DFT results

Hg3(BH4)2Te2 (space group C2); r2SCAN+rVV10; density ρ 6.27 g cm⁻³; decomposition energy (negative if stable) 88 meV atom⁻¹; cohesive energy (E<sub>coh</sub>) 2.55 eV per atom
CrAlScFeTe<sub>6</sub> (space group P2<sub>1</sub>/m); r2SCAN+rVV10; density ρ 5.19 g cm⁻³; decomposition energy (negative if stable) 36 meV atom⁻¹; cohesive energy (E<sub>coh</sub>) 3.76 eV per atom
amorphous Sb11Te50Se39; r2SCAN+rVV10 (remark: a learned potential made the glass); density ρ 5.39 g cm⁻³
a-Ge–As–Se (16 at.% Ge, 31 at.% As and 53 at.% Se); r2SCAN+rVV10 (remark: a learned potential made the glass); density ρ 4.327 g cm⁻³; E 16.892 GPa; average coordination number 2.637; average bond distance 2.421 angstrom; ΔE<sub>f</sub> -0.088 eV per atom
C<sub>14</sub>H<sub>11</sub>O<sub>4</sub>Rb (space group C2/c); r2SCAN+rVV10; density ρ 1.76 g cm⁻³
a-Ga–Ge–As–Se (12 at.% Ga, 46 at.% Ge, 11 at.% As and 31 at.% Se); r2SCAN+rVV10 (remark: a learned potential made the glass); density ρ 5.02 g cm⁻³
Ni<sub>6</sub>Pt<sub>5</sub>PdRu<sub>2</sub>Mn<sub>2</sub> (space group Fmm2); DFT (r2SCAN); density ρ 13.47 g cm⁻³; nearest-neighbor distance averaged over all atoms 2.625 angstrom; a 7.489 angstrom; lattice parameter b 7.498 angstrom; lattice constant c 15.34 angstrom; mean bond length between the Ru site and its 12 nearest neighbours 2.632 angstrom
AcCuO2 (space group R-3m); r2SCAN+rVV10; density ρ 6.84 g cm⁻³; decomposition energy (negative if stable) 71 meV atom⁻¹; cohesive energy (E<sub>coh</sub>) 5.88 eV per atom
Pd<sub>7</sub>Fe<sub>2</sub> (space group Fmmm); DFT (r2SCAN); density ρ 10.90 g cm⁻³; decomposition energy (negative if stable) -7 meV atom⁻¹; cohesive energy (E<sub>coh</sub>) 4.38 eV per atom; density of states at the Fermi level 0.51 per eV per atom
CrScO<sub>4</sub> (space group I4<sub>1</sub>/amd); r2SCAN+U; density ρ 3.84 g cm⁻³; decomposition energy (negative if stable) 59 meV atom⁻¹
Ag<sub>4</sub>Pd<sub>3</sub>Mn (space group Immm), spins alternating (110) planes; DFT (r2SCAN); density ρ 10.39 g cm⁻³; nearest-neighbor distance averaged over all atoms 2.782 angstrom
amorphous Hf62Ta22Si16 oxide; r2SCAN+rVV10 (remark: a learned potential made the glass); density ρ 7.98 g cm⁻³
hexagonal tungsten disilicide (space group P6<sub>2</sub>22); DFT (r2SCAN); density ρ 9.96 g cm⁻³; decomposition energy (negative if stable) 72 meV atom⁻¹; cohesive energy (E<sub>coh</sub>) 6.01 eV per atom; vs experiment: density = 10.12 g/cm³ (CrSi2 type (C40), X-ray density)
PtNiBa<sub>2</sub>O<sub>6</sub> (space group P3m1); DFT (PBEsol); density ρ 7.354 g cm⁻³; nearest-neighbor distance averaged over all atoms 2.083 angstrom; a 5.624 angstrom; lattice constant c 5.146 angstrom; avg. distance from Ni to its 6 NNs 1.888 angstrom; avg. distance from Pt to its 6 NNs 2.015 angstrom
RhFeMg<sub>4</sub>La<sub>2</sub> (space group Amm2); DFT (r2SCAN); density ρ 4.73 g cm⁻³
Mg<sub>4</sub>SSe<sub>3</sub> (space group Amm2); DFT (r2SCAN); density ρ 3.011 g cm⁻³; nearest-neighbor distance averaged over all atoms 2.512 angstrom; a 4.148 angstrom; lattice parameter b 8.300 angstrom; lattice constant c 11.73 angstrom; mean bond length between the Mg site and its 4 nearest neighbours 2.541 angstrom
a-Ge–Se–S (30 at.% Ge, 35 at.% Se and 35 at.% S); r2SCAN+rVV10 (remark: a learned potential made the glass); density ρ 3.413 g cm⁻³; E 15.145 GPa; average coordination number 2.603; average bond distance 2.300 angstrom; ΔE<sub>f</sub> -0.224 eV per atom
a-In–Se–S (8 at.% In, 56 at.% Se and 36 at.% S); r2SCAN+rVV10 (remark: a learned potential made the glass); density ρ 3.68 g cm⁻³
Cu<sub>2</sub>YGe<sub>2</sub> (space group I4/mmm); DFT (r2SCAN); density ρ 7.19 g cm⁻³; decomposition energy (negative if stable) -46 meV atom⁻¹; cohesive energy (E<sub>coh</sub>) 4.49 eV per atom; density of states at the Fermi level 0.22 per eV per atom
Ba6Ti5OS15 (space group C2221); DFT (r2SCAN); density ρ 4.08 g cm⁻³; decomposition energy (negative if stable) -7 meV atom⁻¹; cohesive energy (E<sub>coh</sub>) 5.17 eV per atom
SrNi<sub>2</sub>As<sub>2</sub>O<sub>8</sub> (space group R-3); r2SCAN+U; density ρ 5.11 g cm⁻³; decomposition energy (negative if stable) 5 meV atom⁻¹
RuGa<sub>2</sub>OS<sub>2</sub> (space group P1); r2SCAN+rVV10; density ρ 4.96 g cm⁻³; decomposition energy (negative if stable) 181 meV atom⁻¹; cohesive energy (E<sub>coh</sub>) 4.54 eV per atom; density of states at the Fermi level 0.18 per eV per atom
amorphous silicon boron zirconium oxide (B/(Si+B+Zr) = 0.36, Zr/(Si+B+Zr) = 0.11); r2SCAN+rVV10 (remark: a learned potential made the glass; the cells have voids); density ρ 2.48 g cm⁻³
a-Sb–Se (56 at.% Sb and 44 at.% Se); r2SCAN+rVV10 (remark: a learned potential made the glass); density ρ 5.54 g cm⁻³
MoIn<sub>15</sub>Te<sub>8</sub>S<sub>16</sub> (space group Cm); HSEsol; density ρ 4.51 g cm⁻³; decomposition energy (negative if stable) 102 meV atom⁻¹
D03 GaFe<sub>3</sub>; DFT (PBEsol); density ρ 8.66 g cm⁻³; decomposition energy (negative if stable) 18 meV atom⁻¹; density of states at the Fermi level 0.64 per eV per atom
Ti<sub>2</sub>Sc<sub>2</sub>O<sub>7</sub> (space group Fd-3m); DFT (r2SCAN); density ρ 4.20 g cm⁻³; cohesive energy (E<sub>coh</sub>) 6.88 eV per atom
LiAgBeSiS4 (space group I-4); DFT (r2SCAN); density ρ 3.14 g cm⁻³; decomposition energy (negative if stable) 1 meV atom⁻¹; cohesive energy (E<sub>coh</sub>) 4.03 eV per atom
a-Ge–As–Se (19 at.% Ge, 17 at.% As and 64 at.% Se); r2SCAN+rVV10 (remark: a learned potential made the glass); density ρ 4.16 g cm⁻³
CsSbTe<sub>2</sub> (space group R-3m); r2SCAN+rVV10; density ρ 5.45 g cm⁻³; decomposition energy (negative if stable) 22 meV atom⁻¹; cohesive energy (E<sub>coh</sub>) 2.77 eV per atom
GaTiCu<sub>2</sub> (space group Fm-3m); DFT (r2SCAN); density ρ 7.67 g cm⁻³; decomposition energy (negative if stable) 19 meV atom⁻¹; cohesive energy (E<sub>coh</sub>) 4.09 eV per atom; density of states at the Fermi level 0.39 per eV per atom
SrS2O6 (space group R-3m); DFT (r2SCAN); density ρ 3.31 g cm⁻³; decomposition energy (negative if stable) 162 meV atom⁻¹; cohesive energy (E<sub>coh</sub>) 4.53 eV per atom